PET-OMAD-S (machine-learned potential) run on Ag2IBr in Imma, #74 finished: unit-cell volume = 795.7 Å³, number of formula units Z = 8
DFT-PBEsol run on Mg3Al2P4 in C2/c, #15 finished: cell volume (36 atoms) = 703.8 Å³, volume per atom = 19.55 Å³
DFT (r2SCAN) run on FeSi (iron monosilicide) in Pm-3m, #221 finished: conventional cell volume = 20.32 Å³, number of formula units Z = 1
r2SCAN+rVV10 run on Hf3Ta3CoTe2 in P-62m, #189 finished: volume of the conventional unit cell (Z = 1) = 169.5 Å³